Calculated properties

| crystal | symmetry | system | method | remark | result |
|---|---|---|---|---|---|
| AuAsTe2 | P2 | - | r2SCAN+rVV10 shifted to the HSE06 gap | - | n(589 nm) for E ⊥ bc 4.39; b-axis refractive index at 589 nm 5.09; index of refraction along c at a wavelength of 589 nm 5.63 |
| Mn3Cr3Ti2O16 | P1 | - | r2SCAN+U | - | E_VBM − E_VBM(opposite spin) 0.88 eV; opposite-spin conduction band edge above the CBM 1.55 eV |
| Sr4HgTl3 | I4/mmm | - | r2SCAN | - | occupation n_5d per Hg atom 10; occupied Hg 5d band center relative to the Fermi level -7.47 eV; occupation n_6s per Tl atom 1.7; occupied Tl 6s band center relative to the Fermi level -6.48 eV; occupation n_6p per Tl atom 2.8; occupied Tl 6p band center relative to the Fermi level -1.09 eV |
| BaYAgSe2S | Cmcm | negative charge carriers (e⁻) | r2SCAN+SOC | - | highest power factor normalised by the relaxation time at 300 K 3.7 ×10¹⁰ W/(m K² s); highest power factor normalised by the relaxation time at 600 K 11 ×10¹⁰ W/(m K² s); highest power factor normalised by the relaxation time at 900 K 20 ×10¹⁰ W/(m K² s) |
| Aurivillius-phase SrBi2Ta2O9 | Cmc2_1 | tantalum vacancy | r2SCAN with HSE06 band edges | - | (+1/0) defect level above the top of the valence band 0.80 eV; (+1/0) defect level below the bottom of the conduction band 2.95 eV; (0/-1) defect level above the top of the valence band 1.36 eV; (0/-1) defect level below the bottom of the conduction band 2.39 eV; (-1/-2) defect level above the top of the valence band 1.56 eV; (-1/-2) defect level below the bottom of the conduction band 2.19 eV |
| GeSnC3 | Imm2 | - | PET-MAD-S 1.6 (machine-learned potential) | - | volume per atom 12 Å3/atom |
| HfRhAl2 | Cmcm | - | r2SCAN | - | enthalpy of formation -0.8 eV per atom |
| C18H16Cl2N4Pd | P-1 | - | r2SCAN+rVV10 | - | m_e* (DOS) 14 m_e; 300 K effective density of conduction-band states N_C 1.3e+21 cm⁻³; energy separation between the two lowest conduction bands 0.90 eV; effective mass of holes 12 m_e; effective hole mass for density of states calculations 13 m_e; VB effective density of states at 300 K 1.2e+21 cm⁻³ |
| Hf2ZrCo3 | Cmmm | - | r2SCAN | - | unscreened free-electron (Drude) plasma energy 4.56 eV; smallest principal Drude plasma energy ħω_p 4.34 eV; energy of the lowest plasmon mode 15.78 eV; solar energy absorption of an opaque layer 50 %; daylight transmission at 10 nm thickness 28 %; hyperbolic window width 0.00 eV |
| Pt0.254Au0.746 | Fm-3m | chemically disordered alloy | r2SCAN | - | alloy mixing energy E_mix 16.8 meV per atom; regular solution parameter Ω 0.089 eV per shared site; D_calc 19.32 g/cc; excess volume relative to Vegard's law -0.3 % |
| Sc3CuAl3Ge2 | P-62m | - | r2SCAN | - | Fermi-level density of states 0.43 per eV per atom |
| Ba3Pd6In5 | Immm | - | PBEsol with the coupling to phonons | - | electronic specific heat coefficient γ 26.55 mJ/(mol K²) |
| cubic antiperovskite Ca3PN | - | - | HSE06+SOC | - | undoped conductivity σ divided by scattering time τ at 900 K 0.00030 ×10¹⁸ per Ω m s |
| Zn0.625Mg0.375O–ZnO heterointerface, coherently strained to (10−10)-oriented ZnO | - | - | HSE06+SOC | - | conduction-band offset (ZnO minus Zn0.625Mg0.375O) -0.473 eV; calculated energy gap of Zn0.625Mg0.375O 3.31 eV; calculated energy gap of ZnO 2.47 eV |
| NpBr6Cl | C2/m | - | r2SCAN+rVV10 | - | chlorine electric field gradient (V_zz) 8.81 ×10²¹ V/m²; η_Q(Cl) 0.35; unsigned quadrupole coupling constant (QCC) of Cl 17.4 MHz; max. NQR freq. (Cl) 8.88 MHz |
| Fe2Ti2O7 | C2/m | - | r2SCAN+U and HSE06 | - | static dielectric constant 20 |
| LaGa2Si2 | P-3m1 | on the lattice of LaAl2Si2 | BEEF-vdW | - | calculated band gap 0.0 eV |
| SrSnO3(010) (Pnma)/BaTiO3(100) (P4mm) heterointerface | - | - | r2SCAN+rVV10 with HSE06 band edges | - | valence-band offset (SrSnO3 minus BaTiO3) -0.49 eV; conduction-band offset (SrSnO3 minus BaTiO3) -0.20 eV |
| Ca4GeSe5 | I4 | - | r2SCAN and r2SCAN+rVV10 | signs depend on the cell's orientation | lattice-mediated part of the Pockels coefficient r33 -8.02 pm/V; lattice-mediated part of the Pockels coefficient r51 -4.03 pm/V; lattice-mediated part of the Pockels coefficient r13 -0.62 pm/V; lattice-mediated part of the Pockels coefficient r41 0.59 pm/V |
| CoNi3Be4 | Im-3m | - | r2SCAN+rVV10 | - | enthalpy of formation -0.4 eV per atom |
| Zn3BeS4 | I-42m | - | r2SCAN | - | D_calc 3.81 g/cc; energy above the lowest-energy combination of other phases 11 meV per atom; cohesive energy per atom 3.52 eV per atom |
| AgZnInSe3 | Cm | - | HSE06 | - | calculated lowest direct bandgap 0.92 eV |
| Rb2CdBr3Cl | Immm | - | HSE06 | - | calculated band gap 3.8 eV |
| HfSb | R3m | - | r2SCAN | - | enthalpy of formation -0.5 eV per atom |
| AuAg2 | C2/m | (001)-plane biaxial strain: -2.25% | CHGNet 0.3.0 (machine-learned potential) | without LO-TO splitting | highest optical phonon frequency at Γ 137 cm^-1 |
| In2B2P3Sb | R3m | - | PBEsol | - | lowest zone-centre optic mode frequency (negative when imaginary) 40.87 cm^-1 |
| LaRh4Cu | P-6m2 | - | r2SCAN | - | enthalpy of formation -0.4 eV per atom |
| La2CoAlO6 (10-14) surface | R-3 | spin-restricted | r2SCAN | - | surface IP 5.5 eV |
| Rb2PuTa3O12 | R-3m | - | r2SCAN | - | ab-plane hole mass 2.0 m_e; hole effective mass along [001] 16 m_e |
| Ca4ZnSn2 | R-3m | - | r2SCAN | metallic, and in good metals electrons carry most of the heat | K/G 1.33; v_l 4.43 km s⁻¹; shear wave velocity 2.71 km s⁻¹; Debye-averaged speed of sound 2.99 km s⁻¹; Debye temperature 285 K; minimum phonon thermal conductivity 0.56 W/mK |
| Ba3Sc4O9 | R-3m | nitrogen substitutional on oxygen, 18h position, fractional coordinates 0.16, 0.84, 0.78 | r2SCAN with HSE06 band edges | - | (+2/+1) defect level above the top of the valence band 1.26 eV; (+2/+1) defect level below the bottom of the conduction band 3.69 eV |
| rock-salt YO | - | - | r2SCAN+rVV10 | - | enthalpy of formation -3.1 eV per atom |